Computed values

formula	space group	theory	remark	result
Rh2ZnB2	I4/mmm	DFT (r2SCAN)	-	volume of the unit cell (Z = 2) 108.6 Å³
LaAlGe	I4₁md	DFT (r2SCAN)	-	volume of the unit cell (12 atoms) 282.8 Å³; volume per atom 23.56 Å³
Na₂AgF₄	Cmce	DFT (r2SCAN)	-	volume of the unit cell 372.1 Å³; number of atoms in the cell 28
SeO2	P42/mbc	r²SCAN+rVV10	-	volume of the unit cell 347.5 Å³; number of atoms in the cell 24
Ba₂NF	I4₁/amd	DFT (r2SCAN)	-	volume of the unit cell 370.6 Å³; number of formula units Z 4
W₂Co₃PtNi₂	Pmm2	HSE12s	-	volume of the unit cell (8 atoms) 95.47 Å³; volume per atom 11.93 Å³
MnGeP₂ chalcopyrite	-	BLYP	-	volume of the unit cell 345.1 Å³; number of atoms in the cell 16
TiTaRu2	Fm-3m	DFT (r2SCAN)	-	volume of the unit cell 242.0 Å³; number of atoms in the cell 16
BaCd3Se4	P63/mmc	DFT (PBEsol)	-	volume of the unit cell (Z = 2) 397.4 Å³
Co₁₂Ni₁₂IrAu₈	P3̄	DFT (r2SCAN)	-	volume of the unit cell (33 atoms) 412.5 Å³; volume per atom 12.50 Å³
beta-CdTeO₃	Pnma	DFT (LDA)	-	volume of the unit cell (80 atoms) 1122 Å³; volume per atom 14.03 Å³
Ag8Co	I4/mmm	EAM (force field)	not the ground state	volume of the unit cell (Z = 2) 296.0 Å³
Cs₂TeCl₄IBr	I4mm	mBEEF	-	volume of the unit cell (18 atoms) 683.7 Å³
SrSc₂O₄	C2/m	r²SCAN+D3(BJ)	-	volume of the unit cell 389.9 Å³; number of formula units Z 4
ZrTiS₄	P3̄m1	SevenNet-l3i5+D3(BJ) (machine-learned potential)	-	volume of the unit cell 120.2 Å³; number of formula units Z 1
Rb₄Cl₃Br	Pmmm	DFT (PBE)	-	volume of the unit cell 267.2 Å³; number of formula units Z 1
ScHf₂VC₄	P2/m	DFT (PBEsol)	-	volume of the unit cell (8 atoms) 90.04 Å³
Mg₂SSe	P3m1	WC	-	volume of the unit cell 199.1 Å³; number of formula units Z 2
BaSrCo₄C₄	I422	r²SCAN+rVV10	-	volume of the unit cell 328.1 Å³; number of formula units Z 2
GdPd₃	Pm3̄m	PET-OMat (a learned potential that was trained on PBE), at its own relaxed structure and not DFT's	-	volume of the unit cell (Z = 1) 71.48 Å³
Nb3Mo13	Amm2	MACE-MPA-0 (machine-learned potential)	-	volume of the unit cell 515.7 Å³; number of formula units Z 2; volume per atom 16.11 Å³
PdPt3S4	P42/m	DFT (r2SCAN)	-	volume of the unit cell 274.6 Å³; number of formula units Z 2
MnNiN2	I-42d	DFT (PBEsol)	-	volume of the unit cell (16 atoms) 152.2 Å³; volume per atom 9.512 Å³
Sr₂TiSnO₆	Fm3̄m	DFT (PBE)	-	volume of the unit cell 523.2 Å³; number of atoms in the cell 40
AgAl₃	Pm3̄m	DFT (LDA)	-	volume of the unit cell (Z = 1) 63.97 Å³
B₂NSb	P3m1	PET-OMat-S (machine-learned potential)	-	volume of the unit cell 47.92 Å³; number of atoms in the cell 4
SiGe	P6₃/mmc	SevenNet-l3i5 (machine-learned potential)	-	volume of the unit cell (4 atoms) 71.84 Å³
α-NiS	P6₃/mmc	PET-OMat-S (machine-learned potential)	-	volume of the unit cell 53.32 Å³; number of formula units Z 2
Zr₂S₃	C2/m	SCAN	-	volume of the unit cell (Z = 4) 408.5 Å³; volume per atom 20.43 Å³
YGaAl₂O₆	R3	DFT (PBEsol)	-	volume of the unit cell (hexagonal axes) 300.7 Å³; number of formula units Z 3
LiAs	P21/c	r²SCAN+rVV10	-	volume of the unit cell 284.8 Å³; number of formula units Z 8
Ca₃LaHfTa₃O₁₄	R3̄m	hybrid DFT (HSE06)	-	volume of the unit cell (hexagonal axes, 66 atoms) 875.2 Å³; volume per atom 13.26 Å³